formula; symmetry; functional; result
Sc₂Co₃Ge; #194; r2SCAN meta-GGA; "magnetization 0.48 T; spin polarisation P(E_F) 2 %"
C₁₄H₈CuN₆O₂; #2; r²SCAN+rVV10; magnetization 0.037 T